r2SCAN+U shifted to the HSE06 gap run on Fe2InO4 [Cm] finished: calculated absorption threshold measured from the band-gap energy = 0.33 eV, energy at which direct absorption first reaches 10 per micrometre = 0.99 eV, direct absorption coefficient at 589 nm = 2.2 per μm, ideal solar cell efficiency for a 0.5 μm thick absorber with direct absorption only = 16.4 %
r2SCAN+rVV10 run on ordered In0.25Ga0.75Se [P63mc] finished: Vzz(In) = -14.4 ×10²¹ V/m², η of the EFG at In = 0.00, magnitude of e²qQ/h at the In site = 269 MHz, highest NQR transition frequency for In = 44.9 MHz
r2SCAN+rVV10 run on RbAgPuS3 [Cmcm] finished: minimum silver–sulfur bond distance d_min = 2.46 Å, minimum plutonium–sulfur bond distance d_min = 2.72 Å, minimum rubidium–sulfur bond distance d_min = 3.31 Å
LDA run on TaTiN2 [P-62m] finished: V/N = 10 Å3/atom
r²SCAN run on tetragonal YNbO4, at 8 GPa finished: relative volume change = -5.069 %
r2SCAN+rVV10 run on AlSnS2 [C2/c] finished: heat of formation = -0.8 eV/atom
r²SCAN run on TaWMo4Al2 [R-3m], (11-20) surface, 8.9 Å film finished: mean NN distance = 2.660 Å, slab thickness between the outermost nuclei = 6.919 Å, shortest nearest-neighbor distance = 2.574 Å
PET-OMat-S (machine-learned potential) run on TiSnS4 [I-4], 1 + 1 superlattice finished: heat of formation = -0.7 eV/atom
r²SCAN run on Hf4GaN2 [Cmcm] finished: magnitude of e²qQ/h at the N site = 0.650 MHz, highest NQR transition frequency for N = 0.614 MHz
r2SCAN+rVV10 run on 1T-ZrSe2 [P-3m1] finished: highest phonon frequency ω_max = 265 cm^-1, highest zone-centre LO frequency = 264 cm^-1, phonon band center = 149 cm^-1, Debye temperature from the mean phonon frequency = 285 K, maximum phonon gap = 0 cm^-1, zero-point energy (ZPE) = 27.7 meV/atom
r²SCAN run on garnet-type Sr3Y2Ge3O12 finished: calculated Kane energy parameter of the lowest vertical band-to-band transition = 0.25 eV
r2SCAN+U run on NiMn(PO4)2 [P21/m] finished: electron density-of-states effective mass = 4.3 m_e, 300 K effective density of conduction-band states NC = 2.2e+20 cm^-3, energy separation to the next conduction band of the same spin = 0.88 eV, valence-band hole effective mass = 6.3 m_e, hole DOS mass mdh = 10 m_e, Nv at 300 K = 8.2e+20 cm^-3